First-principles data

VCrFe in P4/nmm, No. 129 was studied in PET-OMat-S (machine-learned potential), where its unit cell volume (Z = 2) equals 71.73 Å³.

Ag2TlBSe4 in I-4, No. 82 was studied in MACE-MPA-0 (machine-learned potential), where its unit cell volume equals 395.5 Å³ and its number of atoms in the cell equals 16.

Y7Mg22 in R3m, No. 160 was studied in r²SCAN, where its unit cell volume (hexagonal axes, 87 atoms) equals 2206 Å³ and its volume per atom equals 25.36 Å³.

TiPO3F3 in P21/c was studied in r2SCAN+rVV10, where its unit cell volume equals 423.7 Å³, its number of atoms in the cell equals 32 and its volume per atom equals 13.24 Å³.

ScHfRhPt in F-43m, No. 216 was studied in r²SCAN, where its unit cell volume equals 279.5 Å³ and its number of atoms in the cell equals 16.

Within r²SCAN, Si2CGe in R3m is found to have a unit cell volume (hexagonal axes, 12 atoms) of 182.5 Å³.

Within r2SCAN-L, rock salt YbSe in Fm-3m, No. 225 is found to have a unit cell volume (8 atoms) of 199.0 Å³.

Cs2AgPbCl6 in Fm-3m was studied in SevenNet-0 (machine-learned potential), where its unit cell volume (Z = 4) equals 1304 Å³.

ordered Ga0.5Al0.5P in Pmc21, No. 26 was studied in GFN1-xTB (tight binding), where its unit cell volume (8 atoms) equals 175.4 Å³ and its volume per atom equals 21.93 Å³.

Within GGA-PBEsol, DyCu2Pb in Fm-3m, No. 225 is found to have a unit cell volume (Z = 4) of 293.1 Å³.

GaGeS in C2/m, No. 12 was studied in r2SCAN+D3(BJ), where its unit cell volume equals 266.3 Å³ and its number of formula units Z equals 4.

Within r2SCAN+SOC, PdAl2 in Fm-3m, No. 225 is found to have a unit cell volume (12 atoms) of 205.6 Å³.

Within PET-OMAD-S (machine-learned potential), Ga5AlN6 in P31m, No. 157 is found to have a unit cell volume of 134.7 Å³ and a number of formula units Z of 1.

Within PET-MAD-S 1.6+D3(BJ) (machine-learned potential), Cu2AlInSeSTe2 in P1 is found to have a unit cell volume (8 atoms) of 195.5 Å³ and a volume per atom of 24.43 Å³.

ordered ZnSe0.5Te0.5 in P-4m2, No. 115 was studied in MACE-MPA-0 (machine-learned potential), where its unit cell volume (4 atoms) equals 107.0 Å³.

ScTa2Zn6 in P6/mmm, No. 191 was studied in PET-OMat-S (machine-learned potential), where its unit cell volume equals 143.7 Å³, its number of atoms in the cell equals 9 and its volume per atom equals 15.97 Å³.